Simulation summary

compound & functional & remark & result \\
\hline
amorphous Si0.89Ti0.11Ox & r2SCAN+rVV10 & a learned potential made the glass & specific heat capacity in the harmonic approximation at 500 K 0.947 J/g·K; specific heat capacity in the harmonic approximation at 600 K 1.01 J/g·K \\
amorphous Se0.43Te0.22Sb0.19Ge0.16 & r2SCAN+rVV10 & a learned potential made the glass & specific heat capacity in the harmonic approximation at 500 K 0.254 J/g·K; specific heat capacity in the harmonic approximation at 600 K 0.255 J/g·K \\
amorphous Si90Li10 oxide & r2SCAN+rVV10 & a learned potential made the glass & specific heat capacity in the harmonic approximation at 500 K 1.00 J/g·K; specific heat capacity in the harmonic approximation at 600 K 1.07 J/g·K \\
amorphous Se0.52Sb0.26S0.22 & r2SCAN+rVV10 & a learned potential made the glass & specific heat capacity in the harmonic approximation at 100 K 0.221 J/g·K; specific heat capacity in the harmonic approximation at 150 K 0.260 J/g·K; specific heat capacity in the harmonic approximation at 200 K 0.279 J/g·K; specific heat capacity in the harmonic approximation at 250 K 0.290 J/g·K; specific heat capacity in the harmonic approximation at 300 K 0.296 J/g·K; specific heat capacity in the harmonic approximation at 400 K 0.303 J/g·K \\
amorphous W-Si (30 at.% Si, balance W) & r2SCAN & a learned potential made the glass & specific heat capacity in the harmonic approximation at 500 K 0.175 J/g·K; specific heat capacity in the harmonic approximation at 600 K 0.177 J/g·K \\
amorphous Hf59Ta22Al19 oxide & r2SCAN+rVV10 & a learned potential made the glass & specific heat capacity in the harmonic approximation at 100 K 0.121 J/g·K; specific heat capacity in the harmonic approximation at 150 K 0.184 J/g·K; specific heat capacity in the harmonic approximation at 200 K 0.234 J/g·K; specific heat capacity in the harmonic approximation at 250 K 0.273 J/g·K; specific heat capacity in the harmonic approximation at 300 K 0.302 J/g·K; specific heat capacity in the harmonic approximation at 400 K 0.340 J/g·K \\
amorphous Fe0.86Hf0.08C0.06 & r2SCAN & a learned potential made the glass & specific heat capacity in the harmonic approximation at 500 K 0.382 J/g·K; specific heat capacity in the harmonic approximation at 600 K 0.386 J/g·K \\
amorphous W0.76B0.24 & r2SCAN & a learned potential made the glass & specific heat capacity in the harmonic approximation at 100 K 0.0975 J/g·K; specific heat capacity in the harmonic approximation at 150 K 0.121 J/g·K; specific heat capacity in the harmonic approximation at 200 K 0.136 J/g·K; specific heat capacity in the harmonic approximation at 250 K 0.145 J/g·K; specific heat capacity in the harmonic approximation at 300 K 0.152 J/g·K; specific heat capacity in the harmonic approximation at 400 K 0.161 J/g·K \\
amorphous Zr0.29Y0.27Cu0.22Ti0.22 & r2SCAN & a learned potential made the glass & specific heat capacity in the harmonic approximation at 500 K 0.328 J/g·K; specific heat capacity in the harmonic approximation at 600 K 0.329 J/g·K \\
amorphous Si51K28B16Li5 oxide & r2SCAN+rVV10 & a learned potential made the glass; the cells have voids & specific heat capacity in the harmonic approximation at 500 K 0.967 J/g·K; specific heat capacity in the harmonic approximation at 600 K 1.02 J/g·K \\
amorphous Ti0.85Bi0.15O1.93 & r2SCAN+rVV10 & a learned potential made the glass & specific heat capacity in the harmonic approximation at 100 K 0.204 J/g·K; specific heat capacity in the harmonic approximation at 150 K 0.320 J/g·K; specific heat capacity in the harmonic approximation at 200 K 0.411 J/g·K; specific heat capacity in the harmonic approximation at 250 K 0.480 J/g·K; specific heat capacity in the harmonic approximation at 300 K 0.530 J/g·K; specific heat capacity in the harmonic approximation at 400 K 0.595 J/g·K \\
amorphous Se0.5Sb0.2Ag0.15As0.15 & r2SCAN+rVV10 & a learned potential made the glass & specific heat capacity in the harmonic approximation at 500 K 0.270 J/g·K; specific heat capacity in the harmonic approximation at 600 K 0.271 J/g·K \\
amorphous Se0.4S0.23Sb0.21Ge0.16 & r2SCAN+rVV10 & a learned potential made the glass & specific heat capacity in the harmonic approximation at 100 K 0.215 J/g·K; specific heat capacity in the harmonic approximation at 150 K 0.261 J/g·K; specific heat capacity in the harmonic approximation at 200 K 0.285 J/g·K; specific heat capacity in the harmonic approximation at 250 K 0.298 J/g·K; specific heat capacity in the harmonic approximation at 300 K 0.306 J/g·K; specific heat capacity in the harmonic approximation at 400 K 0.315 J/g·K \\
amorphous Se0.64Sb0.25Ge0.11 & r2SCAN+rVV10 & a learned potential made the glass & specific heat capacity in the harmonic approximation at 100 K 0.205 J/g·K; specific heat capacity in the harmonic approximation at 150 K 0.239 J/g·K; specific heat capacity in the harmonic approximation at 200 K 0.255 J/g·K; specific heat capacity in the harmonic approximation at 250 K 0.263 J/g·K; specific heat capacity in the harmonic approximation at 300 K 0.268 J/g·K; specific heat capacity in the harmonic approximation at 400 K 0.273 J/g·K \\
amorphous 77.7SiO$_{2}$·16MgO·6.4Y$_{2}$O$_{3}$ & r2SCAN+rVV10 & a learned potential made the glass & specific heat capacity in the harmonic approximation at 500 K 0.883 J/g·K; specific heat capacity in the harmonic approximation at 600 K 0.935 J/g·K \\
amorphous Se0.43Ge0.38As0.19 & r2SCAN+rVV10 & a learned potential made the glass & specific heat capacity in the harmonic approximation at 500 K 0.323 J/g·K; specific heat capacity in the harmonic approximation at 600 K 0.325 J/g·K \\
amorphous Ti0.65Pb0.19Nb0.16O1.89 & r2SCAN+rVV10 & a learned potential made the glass & specific heat capacity in the harmonic approximation at 500 K 0.556 J/g·K; specific heat capacity in the harmonic approximation at 600 K 0.575 J/g·K \\